amorphous Si76Y17B7 oxide; r2SCAN with HSE06's shift (remark: a learned potential made the glass); computed Tauc gap 6.647 eV; refractive index at a wavelength of 633 nm 1.556
glassy Sb₅₀Se₃₉P₁₁; r2SCAN with HSE06's shift (remark: a learned potential made the glass; this method failed a lab check: Tauc gap, between like materials); computed Tauc gap 0.606 eV
amorphous Zr61La24Hf15 oxide; r2SCAN with HSE06's shift (remark: a learned potential made the glass); computed Tauc gap 5.18 eV; refractive index at a wavelength of 633 nm 2.144
glassy SiO₂/Ta₂O₅-doped HfO₂ (6.2 mol% SiO₂ and 2.6 mol% Ta₂O₅); r2SCAN with HSE06's shift (remark: a learned potential made the glass); computed Tauc gap 5.223 eV; refractive index at a wavelength of 633 nm 2.070
glassy Se₅₈Ge₃₇Sb₅; r2SCAN with HSE06's shift (remark: a learned potential made the glass; this method failed a lab check: Tauc gap, between like materials); computed Tauc gap 1.288 eV
amorphous Si89Ge11 oxide; r2SCAN with HSE06's shift (remark: a learned potential made the glass); computed Tauc gap 5.878 eV; refractive index at a wavelength of 633 nm 1.490
amorphous Ge28Se39Te33; r2SCAN with HSE06's shift (remark: a learned potential made the glass; this method failed a lab check: Tauc gap, between like materials); computed Tauc gap 0.942 eV
glassy Al₂O₃-Na₂O-TiO₂ (molar ratio 53.2:27:19.8); r2SCAN with HSE06's shift (remark: a learned potential made the glass); computed Tauc gap 4.630 eV; refractive index at a wavelength of 633 nm 1.661
glassy Si₀.₇₂Mg₀.₂₈O₀.₈₄N₀.₅₉; r2SCAN with HSE06's shift (remark: a learned potential made the glass); computed Tauc gap 5.340 eV; refractive index at a wavelength of 633 nm 1.750
glassy Si₀.₆₆Ca₀.₃₄O₁.₂₃N₀.₂₉; r2SCAN with HSE06's shift (remark: a learned potential made the glass); computed Tauc gap 5.58 eV; refractive index at a wavelength of 633 nm 1.690
glassy HfO₂-La₂O₃-Al₂O₃-SiO₂ (molar ratio 46.8:21.3:20.6:11.3); r2SCAN with HSE06's shift (remark: a learned potential made the glass); computed Tauc gap 5.819 eV; refractive index at a wavelength of 633 nm 1.930
amorphous Al77Ti14Hf9 oxide; r2SCAN with HSE06's shift (remark: a learned potential made the glass); computed Tauc gap 4.415 eV; refractive index at a wavelength of 633 nm 1.846